Calculated properties

CuInMgRh (Pmmm, no. 47) by r²SCAN => unit cell volume 62.62 Å³, number of atoms in the cell 4